Calculations on Al4MnNi5 in P4/mmm, #123 with r²SCAN yield a plasma frequency of 5.86 eV, an RMS Fermi velocity of 5.85 ×10⁵ m/s, a product of electrical resistivity ρ and carrier mean free path λ of 8.95 ×10⁻¹⁶ Ω m², a smallest principal plasma frequency of 5.50 eV, a largest intraband plasma frequency of 6.03 eV and a resistivity–mean free path product along the best axis of 8.44 ×10⁻¹⁶ Ω m².
Calculations on titanium sesquisulfide in C2/m, #12 with r²SCAN yield a plasma frequency of 2.62 eV, an RMS Fermi velocity of 3.08 ×10⁵ m/s, a product of electrical resistivity ρ and carrier mean free path λ of 23.6 ×10⁻¹⁶ Ω m², a smallest principal plasma frequency of 2.34 eV, a largest intraband plasma frequency of 2.84 eV and a resistivity–mean free path product along the best axis of 20.4 ×10⁻¹⁶ Ω m².
Calculations on Al2VZn in I-4m2, #119 with r²SCAN yield a plasma frequency of 3.80 eV, an RMS Fermi velocity of 4.89 ×10⁵ m/s, a product of electrical resistivity ρ and carrier mean free path λ of 17.8 ×10⁻¹⁶ Ω m², a smallest principal plasma frequency of 3.68 eV, a largest intraband plasma frequency of 4.04 eV and a resistivity–mean free path product along the best axis of 14.8 ×10⁻¹⁶ Ω m².
Calculations on AlGeNa in P4/nmm, #129 with r²SCAN yield a plasma frequency of 1.45 eV, an RMS Fermi velocity of 3.88 ×10⁵ m/s, a product of electrical resistivity ρ and carrier mean free path λ of 106 ×10⁻¹⁶ Ω m², a smallest principal plasma frequency of 0.31 eV, a largest intraband plasma frequency of 1.76 eV and a resistivity–mean free path product along the best axis of 73.2 ×10⁻¹⁶ Ω m².
With r²SCAN, we obtain for AgCu2La3 in P-3m1, #164 a plasma frequency of 4.60 eV, an RMS Fermi velocity of 5.50 ×10⁵ m/s, a product of electrical resistivity ρ and carrier mean free path λ of 13.3 ×10⁻¹⁶ Ω m², a smallest principal plasma frequency of 4.36 eV, a largest intraband plasma frequency of 4.72 eV and a resistivity–mean free path product along the best axis of 12.5 ×10⁻¹⁶ Ω m².
With r²SCAN, we obtain for CoFe2Pt in P4/mmm, #123 a plasma frequency of 4.04 eV, an RMS Fermi velocity of 4.18 ×10⁵ m/s, a product of electrical resistivity ρ and carrier mean free path λ of 13.5 ×10⁻¹⁶ Ω m², a smallest principal plasma frequency of 2.15 eV, a largest intraband plasma frequency of 4.70 eV and a resistivity–mean free path product along the best axis of 10.2 ×10⁻¹⁶ Ω m².